Computed values

1. chalcopyrite BeGeAs2: DFT (r2SCAN) elastic shear modulus 58 GPa, modulus of elasticity in tension 140 GPa
2. PtFe2Zr5 [I4/mcm, tetragonal]: DFT (r2SCAN) elastic shear modulus 15.2 GPa, modulus of elasticity in tension 43.7 GPa, Poisson's ratio (μ) 0.44, density ρ 8.31 g/cm^3, bulk modulus under hydrostatic loading 119 GPa, universal anisotropic index 3.8
3. Ag2CdSnS4 [Pmn21]: r²SCAN+rVV10 elastic shear modulus 12.8 GPa, modulus of elasticity in tension 35.8 GPa, Poisson's ratio (μ) 0.40, density ρ 4.94 g/cm^3, bulk modulus under hydrostatic loading 58.4 GPa, universal anisotropic index 0.43 [lab value: Ag2CdSnS4 (orthorhombic): density = 4.9521 g/cm³ (X-ray density)]
4. NiTb2As2 [P63/mmc, hexagonal]: DFT (r2SCAN) elastic shear modulus 54.9 GPa, modulus of elasticity in tension 140 GPa, Poisson's ratio (μ) 0.27, density ρ 8.44 g/cm^3, bulk modulus under hydrostatic loading 102 GPa, universal anisotropic index 0.18
5. CuPdRhMg3Y3 [P-6, hexagonal]: DFT (r2SCAN) elastic shear modulus 22.4 GPa, modulus of elasticity in tension 61.0 GPa, Poisson's ratio (μ) 0.36, density ρ 5.35 g/cm^3, bulk modulus under hydrostatic loading 73.6 GPa, universal anisotropic index 0.55
6. Ti5Ge2Si [I4/mcm]: DFT (r2SCAN) elastic shear modulus 83 GPa, modulus of elasticity in tension 210 GPa
7. beta-SnLi: DFT (r2SCAN) elastic shear modulus 18.8 GPa, modulus of elasticity in tension 48.7 GPa, Poisson's ratio (μ) 0.29, density ρ 4.94 g/cm^3, bulk modulus under hydrostatic loading 39.3 GPa, universal anisotropic index 1.1
8. MnV3P6O24 [P1, triclinic]: r²SCAN+U elastic shear modulus 48.7 GPa, modulus of elasticity in tension 117 GPa, Poisson's ratio (μ) 0.21, density ρ 3.07 g/cm^3, bulk modulus under hydrostatic loading 66.1 GPa, universal anisotropic index 0.63